* Co2NiGa in Cmcm: DFT-r2SCAN principal EFG component Vzz at the Co site -3.03 ×10²¹ V/m², EFG asymmetry parameter η at the Co site 0.21, Co quadrupolar coupling constant CQ (absolute value) 30.8 MHz, highest nuclear quadrupole resonance frequency of cobalt 6.57 MHz, principal EFG component Vzz at the Ni site -1.71 ×10²¹ V/m², EFG asymmetry parameter η at the Ni site 0.34
* monoclinic zirconium oxide, Y_Zr–Ga_Zr complex: DFT-HSE06 (remark: the host may rearrange around Ga_Zr–Y_Zr(0)) complex binding energy (positive = bound) for neutral defects 1.66 eV
* triclinic H20N8O12P4 in No. 2: r2SCAN+rVV10 shifted to the HSE06 gap n (λ = 589 nm, E at 43° to b) 1.54, principal refractive index at 589 nm (axis inclined 15° to c) 1.56, principal refractive index at 589 nm (39° from a) 1.57
* monoclinic C24H30CdN4O10S2 in No. 5: r2SCAN+rVV10 Bader volume averaged over N sites 15.6 Å3, Bader volume averaged over H sites 5.7 Å3, Bader volume averaged over Cd sites 14.8 Å3, Bader volume averaged over C sites 9.1 Å3, Bader volume averaged over O sites 16.7 Å3, Bader volume averaged over S sites 5.7 Å3